{"formula": "C2NbZr(10-14) surface", "sg": "R-3m", "case": "sites: 2", "xc": "RPA, on RPBE's structures", "E_ads^RPA(CO) [eV]": -0.09}
{"formula": "Ac2HgNi2(010) surface", "sg": "Cmmm", "xc": "RPA, on RPBE's structures", "E_ads^RPA(CO) [eV]": -1.63}
{"formula": "Zr3Pt2C2", "sg": "R-3m", "case": "(0001) surface, sites: 2", "xc": "RPA, on RPBE's structures", "E_ads^RPA(CO) [eV]": -0.48}